First-principles data

Q: What does r²SCAN+rVV10 give for LiLuSeTe (No. 156) (remark: doubtful: it includes the strain energy of another functional's geometry)?
A: The formation enthalpy is -1.66 eV/atom.

Task: estimate the DFT (r2SCAN) result for Ti2HfNbC4 (P4mm) (on the lattice of Ti2TaNbC4).
Answer: D(E) averaged from about 0.2 eV below to about 0.2 eV above E_F 0.222 states/eV per atom

Task: estimate the DFT (r2SCAN) result for Ta2Co (No. 140).
Answer: formation enthalpy -0.18 eV/atom

Task: estimate the DFT (r2SCAN) result for SrCaAg2F6 (No. 14).
Answer: bandgap pressure coefficient α_P -17.6 meV/GPa, calculated band-gap deformation potential dE_g/d ln V 1.04 eV, calculated hydrostatic deformation potential of the lowest direct gap (dE/d ln V) 1.10 eV and bulk modulus −V(∂P/∂V) 59.2 GPa

Task: estimate the r²SCAN+U result for YUO4 (No. 166).
Answer: minimum U–O interatomic distance 2.13 angstrom and minimum Y–O interatomic distance 2.34 angstrom

Task: estimate the r²SCAN with HSE06 band edges result for a Zn monovacancy in AgZnPO4 (silver zinc phosphate) (No. 14) (remark: further charges may be stable).
Answer: zero-phonon line energy E_ZPL for capture of an electron by the defect with charge -1 1.28 eV, d_FC (electron capture, initial charge state -1) 1.19 eV, average phonon energy for electron capture in charge state -1 58 meV and configuration-coordinate crossing-point barrier for electron capture by the -1 charge state 0.00 eV

Q: What does r²SCAN+U+rVV10 give for Na3MoCl6 (P-31c)?
A: The formation enthalpy is -1.78 eV/atom.

Task: estimate the DFT (r2SCAN) result for Ca2LaNi4Ga2 (C2/m).
Answer: calcium 3d density of states at the Fermi energy per eV per calcium atom 0.27, lanthanum 5d density of states at the Fermi energy per eV per lanthanum atom 0.63, lanthanum 4f density of states at the Fermi energy per eV per lanthanum atom 0.083, nickel 3d density of states at the Fermi energy per eV per nickel atom 0.50, gallium 4s density of states at the Fermi energy per eV per gallium atom 0.037 and gallium 4p density of states at the Fermi energy per eV per gallium atom 0.63

Task: estimate the DFT (r2SCAN) result for Ba3Sr9Al4O16F4 (No. 89) (remark: signs depend on the cell's orientation).
Answer: linear EO (Pockels) coefficient r41 -0.24 pm/V

Q: What does DFT (r2SCAN) give for orthorhombic MgSiN2 (Pna21) (+1.6% biaxial strain in the (001) plane, other dimensions held)?
A: The mean nearest-neighbor separation is 1.838 angstrom, the minimum first-shell distance around Si is 1.743 angstrom and the distance from silicon to the furthest atom in its first coordination sphere is 1.778 angstrom.

Task: estimate the DFT (r2SCAN) result for BaHgSn (No. 194).
Answer: number of 5p electrons per tin atom in filled states 4.0 and occupied Sn 5p band center relative to the Fermi level -1.91 eV

Task: estimate the DFT (r2SCAN) result for Mg2Ag2Au5 (No. 2).
Answer: mean imaginary part of the interband dielectric function from 800 to 2500 nm 41

Task: estimate the r²SCAN+rVV10 result for VSnO2 (No. 166).
Answer: mean atomic volume 13.4 Å3/atom

Task: estimate the r²SCAN+rVV10 and r²SCAN result for HfTi2S6 (P-31m).
Answer: frequency of the most intense IR-active phonon 121 cm-1, integrated intensity of the strongest infrared absorption band 7376 km/mol, total IR intensity 10816 km/mol and maximum polar LO phonon wavenumber 377 cm-1

Q: What does DFT (r2SCAN) give for Cs2PbGeO4 (No. 59)?
A: The average electron effective mass is 1.40 m₀.

Task: estimate the hybrid DFT (HSE06) result for γ-sodium aluminum dioxide.
Answer: calculated minimum direct band gap 5.46 eV

Q: What does DFT (r2SCAN) give for Li4IrCuGe2 (No. 115)?
A: The minimum Ir–Ge interatomic distance is 2.53 angstrom, the minimum Li–Cu interatomic distance is 2.53 angstrom, the minimum Li–Ge interatomic distance is 2.53 angstrom and the nearest-neighbour Li–Li distance is 2.53 angstrom.

Q: What does PET-MAD-S 1.6 (machine-learned potential) give for KTaN2 (I-42d)?
A: The Hill shear modulus is 21.74 GPa, the Young's modulus (Voigt–Reuss–Hill average) is 57.41 GPa, the elastic stiffness constant C11 is 105.7 GPa, the elastic stiffness constant C12 is 26.22 GPa, the elastic stiffness constant C13 is 38.53 GPa and the elastic stiffness constant C33 is 67.35 GPa.

Task: estimate the DFT (PBEsol) result for NbMo2VSi4 (No. 25).
Answer: frequency of the lowest Γ-point optical mode (negative values denote imaginary frequencies) 29.67 cm-1

Task: estimate the DFT (r2SCAN) result for Mn3NiAl4 (No. 123).
Answer: bulk modulus K 103 GPa

Task: estimate the r²SCAN with spin–orbit coupling result for electrons in AgAuS (P21/m) (remark: The undoped crystal's own electrons and holes change the coefficient by 10 μV/K or more up to 10¹⁸ per cm³ at 600 K and up to 10¹⁹ at 900 K, and the second set's often at heavier doping and lower temperature too. Those values hang on the gap, and on giving electrons and holes the same relaxation time. r2SCAN usually makes a gap too narrow. HSE06 gives these bands a gap of 0.75 eV).
Answer: thermoelectric power (TEP) at 300 K with doping of 1e+18 per cubic centimetre -280 μV K⁻¹, thermoelectric power (TEP) at 300 K with doping of 1e+19 per cubic centimetre -113 μV K⁻¹ and thermoelectric power (TEP) at 300 K with doping of 1e+20 per cubic centimetre -33 μV K⁻¹

Q: What does DFT (PBEsol) give for Ti2Ir2SiGe (No. 187)?
A: The D(E) averaged from about 0.4 eV below to about 0.4 eV above E_F is 0.653 states/eV per atom.

Q: What does DFT (r2SCAN) give for MgAgAl3 (No. 2)?
A: The silver 4d density of states at the Fermi energy per eV per silver atom is 0.055 and the aluminum 3p density of states at the Fermi energy per eV per aluminum atom is 0.29.

Task: estimate the DFT (r2SCAN) result for LuGa (No. 63).
Answer: average Bader volume of Lu 17.1 Å³ and average Bader volume of Ga 26.9 Å³